Task: estimate the r²SCAN result for KPbTiTaO6 (P4/mmm).
Answer: unit cell volume (Z = 2) 250.8 Å³

Q: What does r²SCAN give for Ba2AuAlO4 (P4/mmm)?
A: The unit cell volume is 124.5 Å³ and the number of atoms in the cell is 8.

Task: estimate the LDA result for CoNi4Si10 (R-3m).
Answer: unit cell volume (hexagonal axes, Z = 3) 562.7 Å³ and volume per atom 12.50 Å³

Q: What does GGA-PBEsol give for Co3CuGe4 (Pm)?
A: The unit cell volume (Z = 1) is 105.0 Å³ and the volume per atom is 13.12 Å³.

Q: What does r2SCAN+rVV10 give for FrAlHBr3 (Pnma)?
A: The unit cell volume (Z = 4) is 821.0 Å³.

Task: estimate the MACE-MPA-0 (machine-learned potential) result for ordered Zr₀.₅Ti₀.₅H₂ (C2/m, no. 12) (remark: doubtful).
Answer: unit cell volume 100.2 Å³ and number of atoms in the cell 12

Q: What does r²SCAN give for stannite-type CuMn₂InSe₄?
A: The unit cell volume (16 atoms) is 394.8 Å³ and the volume per atom is 24.67 Å³.

Q: What does r²SCAN give for calcium manganese nitride (CaMn₂N₂) (P3̄m1, no. 164)?
A: The unit cell volume is 63.15 Å³ and the number of atoms in the cell is 5.

Task: estimate the r²SCAN result for KLiAgPS₄ (I4̄, no. 82).
Answer: unit cell volume 352.2 Å³, number of formula units Z 2 and volume per atom 22.01 Å³

Task: estimate the r²SCAN result for barium nickel tin oxide (Ba₉Ni₄Sn₅O₂₇) (Cm, no. 8).
Answer: unit cell volume (90 atoms) 1277 Å³

Task: estimate the optB86b-vdW result for ruthenium cobalt silicide (RuCoSi₄) (R3̄m, no. 166).
Answer: unit cell volume (hexagonal axes, Z = 3) 249.6 Å³

Q: What does r2SCAN+SOC give for magnesium platinum silicide (MgPt₂Si₂) (C2/m, no. 12)?
A: The unit cell volume (10 atoms) is 164.3 Å³.

Q: What does GGA-PBEsol give for tin selenide (SnSe) (I4/m, no. 87)?
A: The unit cell volume is 506.5 Å³ and the number of atoms in the cell is 16.

Q: What does GGA-PBEsol give for SnPbSi₄C₅Ge (Cm, no. 8)?
A: The unit cell volume (Z = 2) is 330.0 Å³ and the volume per atom is 13.75 Å³.

Task: estimate the PET-OMat-S (machine-learned potential) result for HfSnTeSSe₂ (P1, no. 1).
Answer: unit cell volume 214.0 Å³ and number of atoms in the cell 6

Task: estimate the WC result for the Co-Cu compound CoCu₂ (Fm3̄m, no. 225).
Answer: unit cell volume 159.1 Å³, number of atoms in the cell 12 and volume per atom 13.26 Å³

Task: estimate the GGA-PBEsol result for the Y-Ni-Zn compound Y₂NiZn (Amm2, no. 38).
Answer: unit cell volume (Z = 2) 167.6 Å³ and volume per atom 20.95 Å³

Task: estimate the LDA result for Au2Cd3 (P-3m1).
Answer: unit cell volume (5 atoms) 99.65 Å³

Task: estimate the r2SCAN+rVV10 result for TeBr₂Cl₂ (I4̄2m, no. 121).
Answer: unit cell volume 1311 Å³ and number of atoms in the cell 40

Task: estimate the WC result for L12 VIr₃.
Answer: unit cell volume (4 atoms) 55.06 Å³

Q: What does r2SCAN+U give for holmium nickel tantalum oxide (Ho₃Ni₂TaO₉) (P2₁/c, no. 14)?
A: The unit cell volume is 685.2 Å³ and the number of formula units Z is 4.

Q: What does r²SCAN give for gallium thorium selenide (GaTh₅Se₄) (I4/m, no. 87)?
A: The unit cell volume (Z = 2) is 537.6 Å³.

Q: What does HSE give for the Ba-Au-Al compound Ba₂AuAl₂ (R3̄m, no. 166)?
A: The unit cell volume (hexagonal axes) is 532.9 Å³ and the number of atoms in the cell is 15.

Q: What does r²SCAN give for ordered In₀.₂₅Al₀.₇₅As₀.₂₅Sb₀.₇₅ (Cm, no. 8)?
A: The unit cell volume (16 atoms) is 464.0 Å³ and the volume per atom is 29.00 Å³.

Task: estimate the r²SCAN result for cesium nickel iodide (CsNiI₃) (P6₃/mmc, no. 194).
Answer: unit cell volume (Z = 2) 385.3 Å³

Q: What does r²SCAN give for ZnAl₄As₄Se (R3m, no. 160)?
A: The unit cell volume (hexagonal axes, 30 atoms) is 685.9 Å³.

Q: What does MACE-MPA-0 (machine-learned potential) give for magnesium titanium tantalum oxide (MgTiTa₂O₈) (P2, no. 3)?
A: The unit cell volume (12 atoms) is 136.5 Å³.

Task: estimate the r2SCAN+rVV10 result for c-BAs.
Answer: unit cell volume (8 atoms) 108.8 Å³

Task: estimate the HSEsol result for Y₅Si₂O₁₂ (C2/m, no. 12).
Answer: unit cell volume (Z = 2) 449.6 Å³ and volume per atom 11.83 Å³

Q: What does GGA-PBE give for Co₈Ni₄As₄P (I4/m, no. 87)?
A: The unit cell volume is 397.5 Å³ and the number of formula units Z is 2.

Task: estimate the r²SCAN result for the Pt-Li-Pd-Ag compound Pt₁₀LiPdAg₄ (Cmmm, no. 65).
Answer: unit cell volume 495.9 Å³, number of formula units Z 2 and volume per atom 15.50 Å³

Q: What does r²SCAN give for Sc4Ag2ZnAl (R-3m)?
A: The unit cell volume (hexagonal axes, 24 atoms) is 469.9 Å³.